r2SCAN meta-GGA gives InNa₃Cs₂O₄ (Ibam) a net magnetic moment of 0.00 μB/formula unit.